| crystal | space group | functional | remark | result |
|---|---|---|---|---|
| CeY2NpO8 | Pmmm | r²SCAN+U | - | unit cell volume 152.4 Å³; number of atoms in the cell 12; volume per atom 12.70 Å³ |
| NaBaNbO₄ | #164 | DFT-PBE | - | unit-cell volume 247.1 Å³; number of formula units Z 2 |
| Au₄Cu | #139 | WC | - | unit cell volume 159.9 Å³; number of atoms in the cell 10 |
| Ba₂FeNi₃P₈ | #115 | SevenNet-l3i5 (machine-learned potential) | - | cell volume V (Z = 1) 247.0 Å³ |
| Si4Ge2SnC | Cm | DFT-PBEsol | - | unit cell volume 315.4 Å³; number of formula units Z 2 |
| Co₂AgAl₂ | #12 | DFT-PBEsol | - | volume of the conventional unit cell (Z = 2) 133.2 Å³ |
| BaAl₂O₄ | #82 | DFT-r2SCAN | - | cell volume (Z = 2) 223.3 Å³; volume per atom 15.95 Å³ |
| Cs2IrCl2Br4 | I4/mmm | DFT-r2SCAN | - | cell volume 594.3 Å³; number of atoms in the cell 18; volume per atom 33.01 Å³ |
| LaZr2NbO8 | I-4 | DFT-PBEsol | - | unit cell volume (24 atoms) 294.3 Å³ |
| Sr₂Rh₄PtB₄ | #69 | DFT-r2SCAN | - | unit-cell volume 633.2 Å³; number of atoms in the cell 44; volume per atom 14.39 Å³ |
| InGaAlAs₃ | #156 | DFT-PBEsol | - | unit cell volume (Z = 1) 147.4 Å³ |
| LaBiRuAlO₆ | #146 | MACE-MPA-0 (machine-learned potential) | - | volume of the unit cell (hexagonal axes, Z = 3) 362.4 Å³ |
| C₁₆H₁₄CaN₂O₄ | #15 | r²SCAN+rVV10 | - | volume of the unit cell 1410 Å³; number of formula units Z 4; volume per atom 9.530 Å³ |
| CoNi₄Cu₃ | #10 | DFT-HSE06 | doubtful | conventional cell volume 94.54 Å³; number of atoms in the cell 8 |
| ZnGaAsO | #29 | DFT-HSE06 | - | volume of the conventional unit cell (Z = 4) 267.4 Å³ |
| K₂AgIn₃Se₆ | #15 | PBE+D3 | - | volume of the unit cell 2875 Å³; number of formula units Z 8; volume per atom 29.95 Å³ |